K2Mg2O3 (#14)
functional: r²SCAN shifted to the HSE06 gap
RI (long-wavelength limit): 1.65
ε_∞: 2.71
refractive index n (λ = 589 nm): 1.67
birefringence Δn at long wavelengths: 0.021
Δn at 589 nm: 0.023
Abbe number (ν_d): 40

CsU2O4F5 (#63)
functional: r²SCAN shifted to the HSE06 gap + SOC
RI (long-wavelength limit): 1.60
ε_∞: 2.56
refractive index n (λ = 589 nm): 1.62
birefringence Δn at long wavelengths: 0.177
Δn at 589 nm: 0.179
Abbe number (ν_d): 53

NpHICl (R3m)
functional: r²SCAN+rVV10 shifted to the HSE06 gap
RI (long-wavelength limit): 2.11
ε_∞: 4.47
refractive index n (λ = 589 nm): 2.18
birefringence Δn at long wavelengths: 0.075
Δn at 589 nm: 0.094
Abbe number (ν_d): 22

K4BeBi2 (#166)
functional: r²SCAN shifted to the HSE06 gap + SOC
RI (long-wavelength limit): 2.45
ε_∞: 6.02
refractive index n (λ = 589 nm): 2.91
birefringence Δn at long wavelengths: 0.519
Δn at 589 nm: 0.731
direct absorption edge (α = 1 μm⁻¹): 1.49 eV

MgNiF5 (#15)
functional: r²SCAN+U shifted to the HSE06 gap
RI (long-wavelength limit): 1.57
ε_∞: 2.48
refractive index n (λ = 589 nm): 1.60
birefringence Δn at long wavelengths: 0.145
Δn at 589 nm: 0.167
Abbe number (ν_d): 24

NaSb3F10 (P63)
functional: r²SCAN shifted to the HSE06 gap
RI (long-wavelength limit): 1.62
ε_∞: 2.61
refractive index n (λ = 589 nm): 1.64
birefringence Δn at long wavelengths: 0.066
Δn at 589 nm: 0.073
Abbe number (ν_d): 38

PbAlIO6 (#149)
functional: r²SCAN shifted to the HSE06 gap
RI (long-wavelength limit): 1.97
ε_∞: 3.87
refractive index n (λ = 589 nm): 2.02
birefringence Δn at long wavelengths: 0.024
Δn at 589 nm: 0.034
Abbe number (ν_d): 25

KLiMgBr4 (P21/m)
functional: r²SCAN+rVV10 shifted to the HSE06 gap
RI (long-wavelength limit): 1.70
ε_∞: 2.90
refractive index n (λ = 589 nm): 1.73
birefringence Δn at long wavelengths: 0.020
Δn at 589 nm: 0.021
Abbe number (ν_d): 37

WMoTeSe3 (#156)
functional: r²SCAN+rVV10 shifted to the HSE06 gap
RI (long-wavelength limit): 3.67
ε_∞: 13.4
refractive index n (λ = 589 nm): 4.23
birefringence Δn at long wavelengths: 0.766
Δn at 589 nm: 1.015
direct absorption edge (α = 1 μm⁻¹): 1.51 eV

C7H7LaN2O8 (#2)
functional: r²SCAN+rVV10 shifted to the HSE06 gap
RI (long-wavelength limit): 1.70
ε_∞: 2.90
refractive index n (λ = 589 nm): 1.73
birefringence Δn at long wavelengths: 0.270
Δn at 589 nm: 0.295
Abbe number (ν_d): 33

CaCl2·2H2O (Pbcn)
functional: r²SCAN+rVV10 shifted to the HSE06 gap
RI (long-wavelength limit): 1.59
ε_∞: 2.53
refractive index n (λ = 589 nm): 1.61
birefringence Δn at long wavelengths: 0.004
Δn at 589 nm: 0.004
Abbe number (ν_d): 54

K5TcO4F2 (Amm2)
functional: r²SCAN shifted to the HSE06 gap
RI (long-wavelength limit): 1.62
ε_∞: 2.64
refractive index n (λ = 589 nm): 1.66
birefringence Δn at long wavelengths: 0.028
Δn at 589 nm: 0.040
direct absorption edge (α = 1 μm⁻¹): 2.85 eV

Na4Cd3PuO8 (#166)
functional: r²SCAN shifted to the HSE06 gap
RI (long-wavelength limit): 2.03
ε_∞: 4.13
refractive index n (λ = 589 nm): 2.16
birefringence Δn at long wavelengths: 0.130
Δn at 589 nm: 0.196
direct absorption edge (α = 1 μm⁻¹): 2.66 eV

RuOsP4 (P2/m)
functional: r²SCAN shifted to the HSE06 gap
RI (long-wavelength limit): 3.85
ε_∞: 14.8
refractive index n (λ = 589 nm): 4.51
birefringence Δn at long wavelengths: 0.378
Δn at 589 nm: 0.682
direct absorption edge (α = 1 μm⁻¹): 1.82 eV

CsNaCeS3 (#11)
functional: r²SCAN+rVV10 shifted to the HSE06 gap
RI (long-wavelength limit): 2.19
ε_∞: 4.79
refractive index n (λ = 589 nm): 2.43
birefringence Δn at long wavelengths: 0.201
Δn at 589 nm: 0.342
direct absorption edge (α = 1 μm⁻¹): 2.50 eV

TlFeTeO6 (#163)
functional: r²SCAN+U shifted to the HSE06 gap
RI (long-wavelength limit): 2.19
ε_∞: 4.79
refractive index n (λ = 589 nm): 2.31
birefringence Δn at long wavelengths: 0.067
Δn at 589 nm: 0.064
direct absorption edge (α = 1 μm⁻¹): 2.68 eV

Na4SiS4 (P-421c)
functional: r²SCAN shifted to the HSE06 gap
RI (long-wavelength limit): 1.94
ε_∞: 3.75
refractive index n (λ = 589 nm): 2.00
birefringence Δn at long wavelengths: 0.011
Δn at 589 nm: 0.012
Abbe number (ν_d): 22

MnFe5(PO4)6 (#1)
functional: r²SCAN+U shifted to the HSE06 gap
RI (long-wavelength limit): 1.87
ε_∞: 3.50
refractive index n (λ = 589 nm): 1.97
birefringence Δn at long wavelengths: 0.056
Δn at 589 nm: 0.082
direct absorption edge (α = 1 μm⁻¹): 2.38 eV

CaNiVO(PO4)2 (#62)
functional: r²SCAN+U shifted to the HSE06 gap
RI (long-wavelength limit): 1.78
ε_∞: 3.18
refractive index n (λ = 589 nm): 1.81
birefringence Δn at long wavelengths: 0.072
Δn at 589 nm: 0.084
Abbe number (ν_d): 34

CsSrLaBr6 (#163)
functional: r²SCAN+rVV10 shifted to the HSE06 gap
RI (long-wavelength limit): 1.66
ε_∞: 2.76
refractive index n (λ = 589 nm): 1.69
birefringence Δn at long wavelengths: 0.008
Δn at 589 nm: 0.009
Abbe number (ν_d): 37

barium hafnium sulfide (BaHfS3) (#62)
functional: r²SCAN shifted to the HSE06 gap
RI (long-wavelength limit): 2.52
ε_∞: 6.35
refractive index n (λ = 589 nm): 2.72
birefringence Δn at long wavelengths: 0.131
Δn at 589 nm: 0.218
direct absorption edge (α = 1 μm⁻¹): 2.51 eV

MnIn2Br6Cl2 (C2/m)
functional: r²SCAN+U+rVV10 shifted to the HSE06 gap
RI (long-wavelength limit): 1.87
ε_∞: 3.51
refractive index n (λ = 589 nm): 1.92
birefringence Δn at long wavelengths: 0.075
Δn at 589 nm: 0.082
Abbe number (ν_d): 23

SnSbBS4 (#4)
functional: r²SCAN+rVV10 shifted to the HSE06 gap
RI (long-wavelength limit): 2.76
ε_∞: 7.62
refractive index n (λ = 589 nm): 3.06
birefringence Δn at long wavelengths: 0.369
Δn at 589 nm: 0.545
direct absorption edge (α = 1 μm⁻¹): 2.60 eV

NaCd2AlO4 (#121)
functional: r²SCAN shifted to the HSE06 gap
RI (long-wavelength limit): 1.82
ε_∞: 3.31
refractive index n (λ = 589 nm): 1.88
birefringence Δn at long wavelengths: 0.003
Δn at 589 nm: 0.006
Abbe number (ν_d): 15